DFT results

Within DFT (PBEsol), Hf2O8SiTi in P2, monoclinic is found to have a cell volume V of 142.0 Å³, a number of formula units Z of 1 and a volume per atom of 11.84 Å³.
FeMnWZn in F-43m, cubic was studied in MACE-MPA-0 (machine-learned potential), where its cell volume V equals 209.2 Å³, its number of atoms in the cell equals 16 and its volume per atom equals 13.07 Å³.
AsZn in Pbca, orthorhombic was studied in r2SCAN+rVV10, where its cell volume V equals 306.4 Å³ and its number of atoms in the cell equals 16.
α-FeP4 in P21/c was studied in MS2, where its cell volume V (30 atoms) equals 431.7 Å³ and its volume per atom equals 14.39 Å³.
Within DFT (PBEsol), L12 Fe3Pt in Pm-3m is found to have a cell volume V of 49.50 Å³ and a number of formula units Z of 1.
Mn2VAl in Fm-3m was studied in r2SCAN meta-GGA, where its cell volume V (Z = 4) equals 221.9 Å³.
Within EAM (force field), Fe5Pd2Pt5 in C2/m, monoclinic is found to have a cell volume V of 314.1 Å³ and a number of atoms in the cell of 24.
Within DFT (PBEsol), PdLi3 in Pm-3m is found to have a cell volume V of 56.87 Å³ and a number of formula units Z of 1.
Within r2SCAN+rVV10, MS2-LiB in P63/mmc is found to have a cell volume V (Z = 4) of 88.72 Å³ and a volume per atom of 11.09 Å³.
Within r2SCAN meta-GGA, scheelite-type BaO4W is found to have a cell volume V of 404.6 Å³ and a number of formula units Z of 4.
CaY2HfSe6 in R-3m was studied in r2SCAN meta-GGA, where its cell volume V (hexagonal axes) equals 850.2 Å³ and its number of formula units Z equals 3.
NNiPSr in P4/nmm, tetragonal was studied in r2SCAN meta-GGA, where its cell volume V equals 118.9 Å³ and its number of atoms in the cell equals 8.
Al3CuMg in Pnma, orthorhombic was studied in r2SCAN meta-GGA, where its cell volume V (20 atoms) equals 335.8 Å³.
YC in C2/m was studied in vdW-DF3-opt2, where its cell volume V equals 153.3 Å³ and its number of atoms in the cell equals 8.
AgF8Zn3 in Cm, monoclinic was studied in r2SCAN meta-GGA, where its cell volume V (24 atoms) equals 319.4 Å³.
IrNa5O6 in C2/m, monoclinic was studied in r2SCAN meta-GGA, where its cell volume V equals 283.9 Å³, its number of formula units Z equals 2 and its volume per atom equals 11.83 Å³.